First-principles data

| compound | space group | system | functional | result | lab value |
|---|---|---|---|---|---|
| La-Sc-Mg compound La2Sc2Mg15 | R-3m, rhombohedral | - | DFT (r2SCAN) | energy above hull 40 meV/atom; cohesive energy 2.24 eV/atom; states at Fermi level 0.67 per eV per atom; unenhanced Sommerfeld coefficient 30.0 mJ/(mol K²); density 2.54 g/cm³ | - |
| terbium cobalt germanide Tb2CoGe2 | C2/m, monoclinic | - | DFT (r2SCAN) | energy above hull 26 meV/atom; states at Fermi level 0.47 per eV per atom; unenhanced Sommerfeld coefficient 5.60 mJ/(mol K²); density 8.69 g/cm³; net moment without 4f moments 0.00 μB per formula unit | - |
| RhO2 | Pa-3 | (110) surface, 3.4 Å film | PBEsol+DMFT | electronic heat capacity coefficient γ 4.086 mJ/(mol K²) | - |
| Pd-Ni-Ag-In compound PdNiAgIn2 | P3m1, trigonal | P = 8 GPa | PBEsol+DMFT | electronic heat capacity coefficient γ 6.495 mJ/(mol K²) | - |
| La2FeGe4 | Amm2 | - | DFT (r2SCAN) | energy above hull 40 meV/atom; cohesive energy 4.63 eV/atom; states at Fermi level 0.44 per eV per atom; unenhanced Sommerfeld coefficient 7.35 mJ/(mol K²); density 6.62 g/cm³ | - |
| calcium gallium oxide Ca5Ga6O14 | Cmc21, orthorhombic | - | r2SCAN, quasi-harmonic to first order, at constant pressure, with the electrons' part, if any | heat capacity at constant pressure at 300 K by r2SCAN 485 J/(mol K) | - |
| HfTi5Al3 | P63/mcm | - | DFT (r2SCAN) | energy above hull 35 meV/atom; cohesive energy 4.84 eV/atom; states at Fermi level 1.00 per eV per atom; unenhanced Sommerfeld coefficient 21.24 mJ/(mol K²); density 5.38 g/cm³; formation energy with spin-orbit coupling -0.332 eV/atom | - |
| Ta2Ga | I4/mcm | - | DFT (r2SCAN) | energy above hull 0.0 meV/atom; cohesive energy 6.56 eV/atom; states at Fermi level 0.46 per eV per atom; unenhanced Sommerfeld coefficient 3.27 mJ/(mol K²); density 14.26 g/cm³; formation energy with spin-orbit coupling -0.317 eV/atom | - |
| zirconium gallium germanide Zr4GaGe3 | Pm, monoclinic | - | DFT (r2SCAN) | energy above hull 0.0 meV/atom; cohesive energy 5.52 eV/atom; states at Fermi level 0.42 per eV per atom; unenhanced Sommerfeld coefficient 8.00 mJ/(mol K²); density 7.18 g/cm³ | - |
| lime (CaO) | - | - | r2SCAN, quasi-harmonic to first order, at constant pressure, with the electrons' part, if any | heat capacity at constant pressure at 300 K by r2SCAN 42.8 J/(mol K) | heat capacity 42.8 J/(mol K) |
| Br2 Cl1 Ti1 | Ama2, orthorhombic | - | PBEsol+DMFT | electronic heat capacity coefficient γ 16.940 mJ/(mol K²) | - |
| Ti4Nb2Sn3C3 | C2/c | - | DFT (r2SCAN) | energy above hull 0.0 meV/atom; cohesive energy 6.05 eV/atom; states at Fermi level 0.49 per eV per atom; unenhanced Sommerfeld coefficient 13.8 mJ/(mol K²); density 7.03 g/cm³; formation energy with spin-orbit coupling -0.697 eV/atom | - |
| Pd-Cu-Ag compound Pd2CuAg | P4/mmm, tetragonal | - | DFT (r2SCAN) | energy above hull 15 meV/atom; cohesive energy 3.83 eV/atom; states at Fermi level 0.45 per eV per atom; unenhanced Sommerfeld coefficient 4.24 mJ/(mol K²); density 10.9 g/cm³ | - |
| C4H14O6P2Sn | P21/c, monoclinic | - | r2SCAN+rVV10 | vibrational entropy (50 K) 43 J/(mol K); vibrational entropy (100 K) 122 J/(mol K); vibrational entropy (200 K) 256 J/(mol K); vibrational entropy (298 K) 359 J/(mol K); vibrational entropy (600 K) 613 J/(mol K); vibrational entropy (1000 K) 859 J/(mol K) | - |
| Sc-Co-Pt compound Sc5CoPt4 | P4/mmm, tetragonal | - | DFT (r2SCAN) | energy above hull 18 meV/atom; cohesive energy 5.87 eV/atom; states at Fermi level 0.53 per eV per atom; unenhanced Sommerfeld coefficient 12.6 mJ/(mol K²); density 10.19 g/cm³; formation energy with spin-orbit coupling -1.097 eV/atom | - |
| RuPt2AgCu4 | R-3m | - | PBEsol+DMFT | electronic heat capacity coefficient γ 30.184 mJ/(mol K²) | - |
| Ta-Rh-Pd compound TaRh2Pd | P4/mmm, tetragonal | - | DFT (r2SCAN) | energy above hull 32 meV/atom; cohesive energy 6.30 eV/atom; states at Fermi level 0.80 per eV per atom; unenhanced Sommerfeld coefficient 7.60 mJ/(mol K²); density 13.96 g/cm³; formation energy with spin-orbit coupling -0.562 eV/atom | - |
| delta-TaN | - | - | DFT (r2SCAN) | energy above hull 397 meV/atom; cohesive energy 7.33 eV/atom; states at Fermi level 0.37 per eV per atom; unenhanced Sommerfeld coefficient 1.72 mJ/(mol K²); density 15.24 g/cm³; formation energy with spin-orbit coupling -0.951 eV/atom | density 15.6 g/cm³ (δ, fcc); TaN (hexagonal, P-62m): cohesive energy 7.8 eV per atom (atomization enthalpy at 298 K, thermochemical cycle); TaN (phase not stated): formation enthalpy -252.3 kJ/mol (298 K) |
| La-Ni-Cu compound LaNi5Cu7 | Imm2, orthorhombic | - | DFT (r2SCAN) | energy above hull 43 meV/atom; cohesive energy 4.25 eV/atom; states at Fermi level 0.58 per eV per atom; unenhanced Sommerfeld coefficient 17.8 mJ/(mol K²); density 8.79 g/cm³ | - |
| CaZn4Sn3 | P4/mmm | - | DFT (r2SCAN) | energy above hull 138 meV/atom; cohesive energy 2.33 eV/atom; states at Fermi level 0.30 per eV per atom; unenhanced Sommerfeld coefficient 5.76 mJ/(mol K²); density 5.96 g/cm³; formation energy with spin-orbit coupling -0.114 eV/atom | - |
| P2 S6 Tl2 | Immm, orthorhombic | - | DFT (r2SCAN) | vibrational entropy (50 K) 92 J/(mol K); vibrational entropy (100 K) 176 J/(mol K); vibrational entropy (200 K) 294 J/(mol K); vibrational entropy (298 K) 376 J/(mol K); vibrational entropy (600 K) 537 J/(mol K); vibrational entropy (1000 K) 661 J/(mol K) | - |
| Pt-Ni-Ga compound Pt2Ni8Ga | C2/m, monoclinic | - | PBEsol+DMFT | electronic heat capacity coefficient γ 98.83 mJ/(mol K²) | - |
| ordered Ti0.75Zr0.25 | P-6m2, hexagonal | constrained to the Sc3Zr lattice | PBEsol+DMFT | electronic heat capacity coefficient γ 3.380 mJ/(mol K²) | - |
| MnNi2Rh5 | I4/mmm | - | DFT (r2SCAN) | energy above hull 33 meV/atom; cohesive energy 5.06 eV/atom; states at Fermi level 0.95 per eV per atom; unenhanced Sommerfeld coefficient 18.00 mJ/(mol K²); density 10.95 g/cm³ | - |
| hafnium nickel palladium arsenide Hf3NiPd3As4 | Pm, monoclinic | - | DFT (r2SCAN) | energy above hull 13 meV/atom; cohesive energy 5.14 eV/atom; states at Fermi level 0.10 per eV per atom; unenhanced Sommerfeld coefficient 2.6 mJ/(mol K²); density 10.53 g/cm³; formation energy with spin-orbit coupling -0.821 eV/atom | - |
| Ti-Pd-Zn compound Ti2Pd8Zn | C2/m, monoclinic | - | DFT (r2SCAN) | energy above hull 90 meV/atom; cohesive energy 4.49 eV/atom; states at Fermi level 0.59 per eV per atom; unenhanced Sommerfeld coefficient 15.2 mJ/(mol K²); density 10.25 g/cm³ | - |
| Cu-In-Sn compound Cu6InSn | P-6m2, hexagonal | - | DFT (r2SCAN) | energy above hull 25 meV/atom; cohesive energy 3.62 eV/atom; states at Fermi level 0.29 per eV per atom; unenhanced Sommerfeld coefficient 5.52 mJ/(mol K²); density 9.16 g/cm³; formation energy with spin-orbit coupling 0.010 eV/atom | - |
| lanthanum nickel copper arsenide La2Ni4CuAs3 | P-4m2, tetragonal | - | DFT (r2SCAN) | energy above hull 29 meV/atom; cohesive energy 4.70 eV/atom; states at Fermi level 0.48 per eV per atom; unenhanced Sommerfeld coefficient 11.3 mJ/(mol K²); density 8.01 g/cm³ | - |
| manganese cobalt carbide MnCo3C | Pm-3m, cubic | - | DFT (r2SCAN) | energy above hull 116 meV/atom; cohesive energy 4.98 eV/atom; states at Fermi level 0.46 per eV per atom; unenhanced Sommerfeld coefficient 5.40 mJ/(mol K²); density 7.68 g/cm³ | - |
| InAlS3 | R3c | - | DFT (r2SCAN) | lowest optical phonon at the zone centre (negative if imaginary) 87.95 cm⁻¹; mean linear thermal expansion coefficient at 300 K 9.391 10⁻⁶/K; mean Grüneisen parameter at 300 K 1.343; heat capacity at constant pressure at 300 K 112.80 J/(mol K); entropy at 298.15 K 133.30 J/(mol K) | - |
| zinc aluminum zirconium nitride ZnAl3ZrN5 | R3m, rhombohedral | - | r2SCAN, harmonic, at constant volume | harmonic heat capacity at 298 K by r2SCAN 168 J/(mol K) | - |
| Ca1 O6 Te2 Zn1 | C2/c, monoclinic | - | r2SCAN+rVV10 | vibrational entropy (50 K) 31 J/(mol K); vibrational entropy (100 K) 85 J/(mol K); vibrational entropy (200 K) 179 J/(mol K); vibrational entropy (298 K) 252 J/(mol K); vibrational entropy (600 K) 404 J/(mol K); vibrational entropy (1000 K) 525 J/(mol K) | - |